First-principles data

PtZnGe in F-43m, no. 216
functional: r2SCAN meta-GGA
density of states at the Fermi level: 0.39 per eV per atom

Ba2SrAu3 in P-3m1
functional: r2SCAN meta-GGA
density of states at the Fermi level: 0.72 per eV per atom